CuN3 (space group I41/a)
functional: r2SCAN meta-GGA
cohesive energy: 3.96 eV per atom

U3Si (space group I4/mcm)
functional: r2SCAN+rVV10
cohesive energy: 5.95 eV per atom